When Mn_Cu in chalcopyrite CuAlS2 is calculated with r2SCAN with HSE06 band edges, the (0/+1) donor level above the valence band is 2.52 eV and the (0/+1) donor level below the conduction band is 0.64 eV.
When Fe on Sr's site in Sr4As2O in I4/mmm (site 4c at 0 0.5 0) is calculated with r2SCAN+rVV10 with HSE06 band edges, the (0/+1) donor level above the valence band is 0.38 eV, the (0/+1) donor level below the conduction band is 1.45 eV and the (-1/0) acceptor level above the valence band is 1.70 eV.
When Li_Ca in CaPdP2O7 in Imma, no. 74 is calculated with r2SCAN with HSE06 band edges, the (-1/0) acceptor level above the valence band is 0.14 eV and the (-1/0) acceptor level below the conduction band is 2.23 eV.
When Zn vacancy in MgZnSe2 in P3m1 is calculated with r2SCAN+rVV10 with HSE06 band edges, the (-2/-1) double acceptor level above the valence band is 1.52 eV and the (-2/-1) double acceptor level below the conduction band is 1.25 eV.
When V_O in K2Pb(OH)6 in R-3, no. 148 is calculated with DFT-HSE06 (remark: further charges may be stable), the (+1/+2) double donor level above the valence band is 2.34 eV, the (+1/+2) double donor level below the conduction band is 1.45 eV, the (0/+1) donor level above the valence band is 3.42 eV and the (0/+1) donor level below the conduction band is 0.38 eV.
When V_Ca in aragonite CaCO3 in Pnma, no. 62 is calculated with DFT-HSE06 (remark: further charges may be stable), the (-2/-1) double acceptor level above the valence band is 1.14 eV and the (-2/-1) double acceptor level below the conduction band is 5.08 eV.
When Ga_Ca in CaGa2S4 in Fddd, no. 70 (Wyck. 8a, frac. coords. 0.12 0.12 0.12) is calculated with DD-RSH-CAM, the (0/+1) donor level above the valence band is 1.87 eV, the (0/+1) donor level below the conduction band is 2.82 eV, the (-1/0) acceptor level above the valence band is 1.92 eV and the (-1/0) acceptor level below the conduction band is 2.77 eV.
We ran DFT-r2SCAN on the (Si_Al + O_As) complex in AlAs and found that its (+1/+2) double donor level above the valence band is -0.03 eV and its (0/+1) donor level above the valence band is 0.52 eV.
We ran DD-RSH-CAM on S_O in K3VO3S in P21/m, no. 11 (at (0.69, 0.25, 0.52) on a 2e lattice site) and found that its (0/+2) transition level above the valence band is 1.60 eV and its (0/+2) transition level below the conduction band is 4.81 eV.
We ran DD-RSH-CAM on Cu_Zr in NaCuZrS3 in Cmcm, no. 63 and found that its (-3/-2) triple acceptor level above the valence band is 1.68 eV and its (-3/-2) triple acceptor level below the conduction band is 0.06 eV.
When N_O in K2ZrGe2O7 in C2/c, no. 15 (at (0, 0.14, 0.25) on a 4e lattice site) is calculated with DFT-HSE06 (remark: further charges may be stable), the (0/+3) transition level above the valence band is 1.67 eV, the (0/+3) transition level below the conduction band is 4.27 eV, the (-1/0) acceptor level above the valence band is 2.36 eV and the (-1/0) acceptor level below the conduction band is 3.58 eV.
When Al_Mg in CuMgVO4 in Cmcm, no. 63 is calculated with r2SCAN with HSE06 band edges (remark: further charges may be stable), the (0/+1) donor level above the valence band is 1.95 eV and the (0/+1) donor level below the conduction band is 0.69 eV.
We ran r2SCAN with HSE06 band edges on N_Se in ordered Mg0.25Zn0.75Se in I-42m, no. 121 (remark: further charges may be stable) and found that its (-1/0) acceptor level above the valence band is 0.20 eV and its (-1/0) acceptor level below the conduction band is 2.48 eV.
We ran DFT-HSE06 on W on Lu's site in Lu6WO12 in R-3 (remark: further charges may be stable) and found that its (+2/+3) triple donor level above the valence band is 2.83 eV and its (+2/+3) triple donor level below the conduction band is 1.49 eV.
When terbium substituting for copper in stannite Cu2ZnSiTe4 is calculated with DFT-HSE06 (remark: further charges may be stable; 4f levels left out), the (+1/+2) double donor level above the valence band is 0.53 eV, the (+1/+2) double donor level below the conduction band is 0.61 eV, the (0/+1) donor level above the valence band is 0.54 eV and the (0/+1) donor level below the conduction band is 0.60 eV.
We ran r2SCAN with HSE06 band edges on Mg_Al in ordered Ga0.5Al0.5F3 in R-3, no. 148 (remark: further charges may be stable) and found that its (-1/0) acceptor level above the valence band is 3.08 eV and its (-1/0) acceptor level below the conduction band is 5.84 eV.
When S on C's site next to a vacancy of C in 4H-SiC in P63mc is calculated with DFT-r2SCAN (remark: S_C–v_C(+4) may not be converged), the (+3/+4) transition level above the valence band is 0.07 eV.
When interstitial Hg in Hg3CdS4 in I-42m is calculated with DFT-HSE06 (remark: further charges may be stable), the (+1/+2) double donor level above the valence band is 0.81 eV, the (+1/+2) double donor level below the conduction band is 0.01 eV, the (0/+1) donor level above the valence band is 0.82 eV and the (0/+1) donor level below the conduction band is 0.00 eV.
We ran r2SCAN with HSE06 band edges on Sc_Ca in CaSc2O4 in Cmcm, no. 63 (remark: further charges may be stable) and found that its (0/+1) donor level above the valence band is 4.46 eV and its (0/+1) donor level below the conduction band is 0.03 eV.
When Re_Mo in MoSeS in P-3m1, no. 164 is calculated with r2SCAN+rVV10 with HSE06 band edges, the (0/+1) donor level above the valence band is 0.87 eV and the (0/+1) donor level below the conduction band is 0.39 eV.
We ran DFT-HSE06 on Sb_Sn in TiSnO3 in P21/m, no. 11 (remark: further charges may be stable) and found that its (0/+1) donor level above the valence band is 2.17 eV, its (0/+1) donor level below the conduction band is 0.92 eV, its (-3/0) transition level above the valence band is 2.84 eV and its (-3/0) transition level below the conduction band is 0.25 eV.
When Cu_Zn in CuZn2AlSe4 in I-42m, no. 121 is calculated with r2SCAN with HSE06 band edges, the (-1/0) acceptor level above the valence band is 0.86 eV and the (-1/0) acceptor level below the conduction band is 1.38 eV.
We ran DD-RSH-CAM on Li on Sr's site in Sr4SeS3 in C2/m (site 4i at 0.37 0 0.13) (remark: further charges may be stable) and found that its (+1/+2) double donor level above the valence band is 0.64 eV, its (+1/+2) double donor level below the conduction band is 3.41 eV, its (-1/+1) transition level above the valence band is 0.78 eV and its (-1/+1) transition level below the conduction band is 3.27 eV.
We ran DD-RSH-CAM on H_i in γ-Ba4Ta2O9 in P63/m, no. 176 and found that its (-1/+1) transition level above the valence band is 4.79 eV and its (-1/+1) transition level below the conduction band is 2.34 eV.
When interstitial Fe in zinc-blende GaAs in F-43m is calculated with r2SCAN with HSE06 band edges, the (0/+1) donor level above the valence band is 1.01 eV and the (0/+1) donor level below the conduction band is 0.34 eV.
When Cl_O in beta-Li3TaO4 (8f lattice site located at 0.06, 0.14, 0.62) is calculated with r2SCAN with HSE06 band edges (remark: further charges may be stable), the (0/+1) donor level above the valence band is 4.49 eV and the (0/+1) donor level below the conduction band is 1.73 eV.
When Cr_Zn in La3ZnAlS7 in P63, no. 173 is calculated with DFT-HSE06, the (0/+1) donor level above the valence band is 2.13 eV, the (0/+1) donor level below the conduction band is 1.18 eV, the (-1/0) acceptor level above the valence band is 2.24 eV, the (-1/0) acceptor level below the conduction band is 1.07 eV, the (-2/-1) double acceptor level above the valence band is 3.28 eV and the (-2/-1) double acceptor level below the conduction band is 0.03 eV.
We ran r2SCAN with HSE06 band edges on S on N's site in Li2CN2 in I4/mmm and found that its (0/+1) donor level above the valence band is 2.79 eV, its (0/+1) donor level below the conduction band is 2.10 eV, its (-1/0) acceptor level above the valence band is 3.10 eV and its (-1/0) acceptor level below the conduction band is 1.80 eV.
We ran r2SCAN+rVV10 with HSE06 band edges on Li_Cd in ordered CdTe0.5Se0.5 in I-42d, no. 122 and found that its (-1/0) acceptor level above the valence band is 0.05 eV and its (-1/0) acceptor level below the conduction band is 1.42 eV.
When Pm_Ca in CaAgBi in P63mc, no. 186 is calculated with DFT-HSE06 (remark: 4f levels left out), the (0/+1) donor level above the valence band is 0.13 eV and the (0/+1) donor level below the conduction band is 0.00 eV.
When Mg on Li's site in LiMg2RuH7 in P63/mmc is calculated with DFT-HSE06, the (0/+1) donor level above the valence band is 4.50 eV and the (0/+1) donor level below the conduction band is 0.05 eV.
When Sb vacancy in BiSb3Te6 in P21/m (site 2e at 0.58 0.25 0.64) is calculated with DFT-HSE06 (remark: further charges may be stable), the (-3/+1) transition level above the valence band is 0.12 eV and the (-3/+1) transition level below the conduction band is 0.49 eV.